{"compound": "SrNi3Ge2", "space_group": "P6_3/mmc", "system": "(0001) surface plane", "method": "r²SCAN", "remark": "on (0001), S nearest to Sr, H to Ni", "dissociation barrier of adsorbed H2S (r2SCAN) [eV]": 0.01, "energy of the H2S dissociation transition state with the r2SCAN functional [eV]": -0.685}
{"compound": "PtAg5", "space_group": "P-62m", "system": "(0001) surface plane", "method": "r²SCAN", "remark": "on the PtAg2 side of (0001), nearest to Pt", "dissociation barrier of adsorbed H2S (r2SCAN) [eV]": 0.23, "energy of the H2S dissociation transition state with the r2SCAN functional [eV]": -0.323}